{"formula": "Br2Cl2KNbO", "sg": "C2", "xc": "r2SCAN+rVV10", "E_hull [meV/atom]": 1, "cohesive energy [eV atom⁻¹]": 4.21, "calculated density [g cm⁻³]": 3.52}
{"formula": "Tl2ThAs2O6", "sg": "C2/m", "xc": "r2SCAN+rVV10", "effective hole mass 21° away from the [101] direction [m0]": 0.49, "effective hole mass 3° away from the [10−1] direction [m0]": 0.66, "hole effective mass along the b axis [m0]": 4.3}